DFT results

Crystal  Symmetry  System  Theory  Remark  Result
SnNb3S6  P63/mcm  electrons  HSE06 with spin–orbit coupling  -  thermopower at 600 K for a doping level of 1e+18 cm⁻³ 21 uV/K; thermopower at 600 K for a doping level of 1e+19 cm⁻³ 21 uV/K; thermopower at 600 K for a doping level of 1e+20 cm⁻³ 21 uV/K; thermopower at 600 K for a doping level of 1e+21 cm⁻³ 28 uV/K
triclinic Ca5FeSi6O18  P-1, no. 2  at 300 K  r2SCAN+U  -  intragranular κ_lat along the a axis (grain size 100 nm) 3.5 W/mK; lattice thermal conductivity κL of an individual 100 nm crystallite along the b axis 2.2 W/mK; κL along c in a single 100 nm grain 2.4 W/mK
M'-YTaO4  P2/c  -  r²SCAN  -  elastic modulus c11 320 GPa; elastic modulus c12 92.5 GPa; elastic modulus c13 126 GPa; elastic modulus c22 193 GPa; elastic modulus c23 93.5 GPa; elastic modulus c33 328 GPa
Pbcn dimolybdenum carbide (010) on top of Pmmn Cu3Al(100)  -  -  r2SCAN+rVV10  -  ideal work of separation (W_sep) 3.78 J/m2; shortest interfacial contact distance 2.04 Å; contact potential difference Φ(Mo2C) − Φ(Cu3Al) -0.431 eV
monoclinic LaY5N6  C2/m, no. 12  -  r2SCAN shifted to the HSE06 gap  -  static refractive index n(0) 2.93; ε∞ 8.56; RI at 589 nm 2.95; zero-frequency electronic birefringence Δn(0) 0.017; Δn at 589 nm 0.077; direct absorption onset at α = 1 μm⁻¹ 1.29 eV
hexagonal NaNbSe2  P63/mmc, no. 194  -  r²SCAN  -  Na root mean square displacement (1D RMSD) at 298 K 0.117 Å; Nb root mean square displacement (1D RMSD) at 298 K 0.069 Å; Se root mean square displacement (1D RMSD) at 298 K 0.077 Å
Ba2Zn6Ge3  P-62m  -  r²SCAN  -  bulk modulus B 54 GPa
Mg3Fe2O7  Cmc21  -  r2SCAN+U  -  rms displacement of Mg along the a axis at 298 K 0.088 Å; Mg rms displacement from equilibrium along b, ⟨u_b²⟩^(1/2), at 298 K 0.079 Å; square root of the c-axis mean-square displacement (MSD) of Mg at 298 K 0.077 Å; rms displacement of Fe along the a axis at 298 K 0.062 Å; Fe rms displacement from equilibrium along b, ⟨u_b²⟩^(1/2), at 298 K 0.060 Å; square root of the c-axis mean-square displacement (MSD) of Fe at 298 K 0.065 Å
TlVO2(SO4)·3H2O  P21  holes  HSE06 with spin–orbit coupling  The holes are so heavy that they may hop rather than move in bands, which the calculation assumes  thermopower at room temperature for a doping level of 1e+18 cm⁻³ 774 uV/K; thermopower at room temperature for a doping level of 1e+19 cm⁻³ 576 uV/K; thermopower at room temperature for a doping level of 1e+20 cm⁻³ 378 uV/K; thermopower at room temperature for a doping level of 1e+21 cm⁻³ 181 uV/K
trigonal Zn4Ga2Al3  P3m1, no. 156  -  r²SCAN  -  Zn 3d PDOS at EF (states/eV/Zn atom) 0.012; Ga 4s PDOS at EF (states/eV/Ga atom) 0.10; Ga 4p PDOS at EF (states/eV/Ga atom) 0.30; Al 3p PDOS at EF (states/eV/Al atom) 0.28
monoclinic NH4NaMnP2O7·3H2O  Cc, no. 9  -  r2SCAN+U  without LO-TO splitting  maximum zone-center phonon frequency (no LO-TO splitting) 3611 cm-1
monoclinic Ba5SrLa2Fe4O15  Cc, no. 9  -  r2SCAN+U  -  Fe–O nearest-neighbor distance 1.84 Å; La–O nearest-neighbor distance 2.38 Å; Sr–O nearest-neighbor distance 2.44 Å; Ba–O nearest-neighbor distance 2.57 Å
monoclinic LiC2N2Br  C2/m, no. 12  -  r²SCAN  -  directionally averaged hole effective mass (harmonic mean) 1.410 m₀
PbY2CdO6  R3  -  r²SCAN  -  n(Pb 6s) per atom summed over filled states 1.0; occupied Pb 6s band centre relative to the VBM -6.63 eV; n(Pb 6p) per atom summed over filled states 0.9; occupied Pb 6p band centre relative to the VBM -2.89 eV; n(Y 4d) per atom summed over filled states 1.2; occupied Y 4d band centre relative to the VBM -2.20 eV
monoclinic La4AuSe3  P2/c, no. 13  -  r2SCAN+rVV10  -  La 5d PDOS at EF (states/eV/La atom) 1.03; La 4f PDOS at EF (states/eV/La atom) 0.14; Au 5d PDOS at EF (states/eV/Au atom) 0.074; Se 4p PDOS at EF (states/eV/Se atom) 0.076
hexagonal tungsten sulfoselenide  P-6m2, no. 187  selenium on the tungsten site, site 1d at 1/3 2/3 0.5  DD-RSH-CAM  -  (1+/0) level relative to the valence band maximum 0.26 eV; (1+/0) level's depth below the conduction band minimum 0.99 eV; (0/1-) level relative to the valence band maximum 1.10 eV; (0/1-) level's depth below the conduction band minimum 0.15 eV